First-principles data

TaPdNi2Ge2 (tantalum palladium nickel germanide) (P4mm, tetragonal); SevenNet-0 (machine-learned potential); unit cell volume 85.48 Å³; number of formula units Z 1; volume per atom 14.25 Å³
Ag4TiTe4 (silver titanium telluride) (I-42m, tetragonal); GAM; unit cell volume (18 atoms) 593.1 Å³
Be3CuS4 (beryllium copper sulfide) (P-43m, cubic); DFT-r2SCAN; unit cell volume 121.5 Å³; number of formula units Z 1
YbPt3B2 (P6/mmm); r2SCAN-L; unit cell volume 84.16 Å³; number of atoms in the cell 6; volume per atom 14.03 Å³
Ba2ZrTiO6 (barium zirconium titanium oxide) (Amm2, orthorhombic); PET-MAD-S 1.6+D3(BJ) (machine-learned potential); unit cell volume 278.2 Å³; number of formula units Z 2; volume per atom 13.91 Å³
ZrSe2 (zirconium(IV) selenide) (Fm-3m, cubic); DFT-PBE; unit cell volume 287.4 Å³; number of formula units Z 4
Hf2Nb2C3 (hafnium niobium carbide) (C2/m, monoclinic); DFT-r2SCAN; unit cell volume (Z = 2) 187.7 Å³; volume per atom 13.41 Å³
NbB2 (niobium diboride) (Cmmm, orthorhombic); SevenNet-l3i5 (machine-learned potential); unit cell volume 56.30 Å³; number of atoms in the cell 6
Na3TlTe3 (Pm-3m); DFT-r2SCAN; unit cell volume (7 atoms) 245.4 Å³; volume per atom 35.06 Å³
Ga3BNP3 (Cm, monoclinic); DFT-PBEsol; unit cell volume (16 atoms) 244.7 Å³; volume per atom 15.29 Å³
delta-molybdenum mononitride (P6_3mc, hexagonal); PBE0; unit cell volume (Z = 8) 157.3 Å³
La2OTe2 (Ibam); MACE-MPA-0 (machine-learned potential); unit cell volume (20 atoms) 565.3 Å³; volume per atom 28.27 Å³
CsNbF6 (cesium hexafluoroniobate(V)) (P3m1, trigonal); PBE0; unit cell volume 189.8 Å³; number of formula units Z 1; volume per atom 23.73 Å³
YPdHgGe2 (yttrium palladium mercury germanide) (F222, orthorhombic); DFT-PBEsol; unit cell volume 385.2 Å³; number of atoms in the cell 20
Sc3InAlN5 (scandium indium aluminum nitride) (C2/c, monoclinic); DFT-PBE; unit cell volume 449.9 Å³; number of formula units Z 4
ordered Fe3Sn0.5Si0.5 (P4/mmm, tetragonal); HISS (remark: doubtful); unit cell volume (8 atoms) 107.3 Å³